HSE06 hybrid DFT gives Cl on O's site in ZnC2O4 (P21/c) (site 4e at 0.2 0.2 0.82) a (+1/0) charge transition level above the VBM of 3.17 eV, a (+1/0) charge transition level below the CBM of 2.01 eV, a (0/-1) charge transition level above the VBM of 4.48 eV and a (0/-1) charge transition level below the CBM of 0.70 eV.
r2SCAN meta-GGA predicts that GeInPt (C2/m, monoclinic) has an ωp of 5.53 eV, a Fermi velocity vF (rms) of 8.32 ×10⁵ m/s, a resistivity–mean free path product (ρλ) of 14.4 ×10⁻¹⁶ Ω m², a minimum plasma frequency of 4.50 eV, a maximum plasma frequency of 6.52 eV and a ρ × λ (best axis) of 11.2 ×10⁻¹⁶ Ω m².
r²SCAN+D3(BJ) predicts that vanadium ditelluride (P-3m1, trigonal) ([1-100]–[0001] shear strain: +3.6%) (remark: doubtful: the cells may be in different spin or electronic states, so their differences needn't come from the stated change) has an average DOS within approximately ±0.2 eV of the Fermi level of 0.660 states/eV per atom, a Fermi-surface average of vF of 2.593 10⁵ m/s, a degree of spin polarisation around EF of 69.56 %, a maximum site-projected spin moment of 1.638 μB, an energy difference ΔE with respect to the unstrained lattice of 0.301 meV atom⁻¹ and a shear stress τ of 0.453 GPa.
r2SCAN meta-GGA gives spinel cadmium chromite (Fd-3m, cubic) a spin moment of chromium of 2.45 μB.
r²SCAN+rVV10 gives La4AuAsS2 (P2/m) an average volume of lanthanum atoms by Bader partitioning of 23.0 Å^3, an average volume of gold atoms by Bader partitioning of 35.4 Å^3, an average volume of arsenic atoms by Bader partitioning of 34.4 Å^3 and an average volume of sulfur atoms by Bader partitioning of 28.8 Å^3.
DFT-LDA gives a 2D sheet of magnesium dichloride a lowest zone-center optical phonon frequency (negative if imaginary) of 160.6 1/cm.
dielectric-dependent PBE0 predicts that a 4H-SiC channel with an amorphous CaSiO3 dielectric (remark: a learned potential made the glass) has a theoretical electronic band gap of the insulating layer of 7.344 eV.
r2SCAN meta-GGA gives Cs2F6GdRb (P21/c, monoclinic) a magnitude of the Rb quadrupole coupling constant of 3.24 MHz, a frequency of the uppermost Rb NQR line of 1.76 MHz, an EFG tensor eigenvalue Vzz for Gd of 1.92 ×10²¹ V/m², a η of the EFG at Gd of 0.32, a magnitude of the Gd quadrupole coupling constant of 59.0 MHz and a frequency of the uppermost Gd NQR line of 30.0 MHz.
r2SCAN meta-GGA gives CaP2Rh2 (P3221, trigonal) an average volume of calcium atoms by Bader partitioning of 13.7 Å^3, an average volume of rhodium atoms by Bader partitioning of 19.1 Å^3 and an average volume of phosphorus atoms by Bader partitioning of 18.1 Å^3.
r2SCAN meta-GGA predicts that B4Ca2Ir2Ru3 (Fmmm, orthorhombic) has an EFG tensor eigenvalue Vzz for Ca of -2.99 ×10²¹ V/m², a η of the EFG at Ca of 0.69, a magnitude of the Ca quadrupole coupling constant of 2.95 MHz, a frequency of the uppermost Ca NQR line of 0.600 MHz, an EFG tensor eigenvalue Vzz for B of 1.04 ×10²¹ V/m² and a η of the EFG at B of 0.26.
r²SCAN+rVV10 predicts that ordered YTe0.5S0.5 (R3m, rhombohedral) has a partial DOS of Y 4d states at EF per eV and Y atom of 0.15, a partial DOS of Te 5s states at EF per eV and Te atom of 0.002, a partial DOS of Te 5p states at EF per eV and Te atom of 0.014 and a partial DOS of S 3p states at EF per eV and S atom of 0.011.
HSE06+BSE predicts that La2O6ScY (P1, triclinic) (remark: doubtful) has a binding energy E_bind of the lowest momentum-direct exciton of 0.722 eV, an excitation energy of the lowest-lying bright excitonic state of 5.111 eV and a RI at 589 nm (incl. excitons) of 2.030.
SG4 gives Sr(Ba) in Au2BaIn (R-3m, rhombohedral) (site fraction 1/8) an average DOS within approximately ±0.4 eV of the Fermi level of 0.541 states/eV per atom.
r²SCAN with spin–orbit coupling gives mobile electrons in ordered CuTe0.5Se1.5 (Cc, monoclinic) (remark: The undoped crystal's own electrons and holes change the coefficient by 10 μV/K or more up to 10¹⁹ per cm³ at 600 K and up to 10²⁰ at 900 K, and the second set's often at heavier doping and lower temperature too. Those values hang on the gap, and on giving electrons and holes the same relaxation time. r2SCAN usually makes a gap too narrow. HSE06 gives these bands a gap of 0.97 eV) a max. power factor/τ (Seebeck magnitude ≥ 100 μV/K, T = 300 K) of 5.6 ×10¹⁰ W/(m K² s).
HSE06 hybrid DFT gives F on O's site in tetragonal SrTiO3 (I4/mcm) (remark: sensitive to the host's soft mode; the perfect host can distort, which the reference lacks) a net spin moment at charge +1 of 0 μB.
r2SCAN meta-GGA gives FePt8V2 (C2/m, monoclinic) a V 3d orbital occupancy per atom of 3.8, an occupied V 3d band center relative to the Fermi level of -2.38 eV, a Fe 3d orbital occupancy per atom of 6.4, an occupied Fe 3d band center relative to the Fermi level of -3.91 eV, a Pt 5d orbital occupancy per atom of 8.9 and an occupied Pt 5d band center relative to the Fermi level of -3.79 eV.